First-principles data

crystal & space group & theory & result \\
\hline
K2BiSbF12 & Cmmm & PET-OMAD-S (machine-learned potential) & unit cell volume 563.2 Å³; number of atoms in the cell 32 \\
BaSr2Ag2 & P4/mbm & r²SCAN & volume of the unit cell (10 atoms) 361.1 Å³ \\
SrLaNb$_{2}$O$_{8}$ & I-4 & r²SCAN & cell volume (24 atoms) 343.0 Å³ \\
CaMgCdF$_{6}$ & P4$_{2}$nm & r²SCAN & cell volume 249.1 Å³; number of formula units Z 2 \\